The (10-2) surface plane of BiSb3S6 [#11] was studied in HSE06, as a correction to r2SCAN+rVV10 (remark: about 0.5 eV less on a face of like energy), where its surface ionisation potential at the HSE06 level equals 5.55 eV and its surface HSE06 electron affinity equals 4.28 eV.

Within r²SCAN, Ti5Au2Si2 [#64] is found to have an electronic density of states N(EF) with SO coupling of 0.80 per eV per atom.

Within r²SCAN, the (101) surface plane of ScCuAu [#107] (Sc termination above Au) is found to have a vacuum work function of 3.08 eV.

Within r²SCAN, ordered RbMg1.5Hg0.5F6 [#166] is found to have an opposite-spin valence band edge below the VBM of 0.05 eV and a conduction band edge splitting ΔEc between spin channels of 4.73 eV.

Within HSE06+SOC, holes in Y3BiO3 [#12] is found to have a peak thermoelectric power factor per relaxation time at room temperature of 20 ×10¹⁰ W/(m K² s), a peak thermoelectric power factor per relaxation time at 600 K of 44 ×10¹⁰ W/(m K² s) and a peak thermoelectric power factor per relaxation time at 900 K of 66 ×10¹⁰ W/(m K² s).

NdSmGeBr2 [#156] was studied in r2SCAN+rVV10, where its average volume per atom equals 30.8 Å^3/atom.

Mg3FeSi2O8 [#14] was studied in r2SCAN+U, where its principal component of the electric field gradient at the iron site equals 18.5 ×10²¹ V/m², its ηQ(Fe) equals 0.23, its principal component of the electric field gradient at the silicon site equals 1.51 ×10²¹ V/m² and its ηQ(Si) equals 0.99.

Within r2SCAN shifted to the HSE06 gap+SOC, CaCdI4 [#12] is found to have a static refractive index n(0) of 2.09, an electronic dielectric constant of 4.38, a real refractive index (589 nm) of 2.19, a birefringence Δn at long wavelengths of 0.032, a refractive-index anisotropy at 589 nm of 0.038 and a reciprocal dispersive power of 15.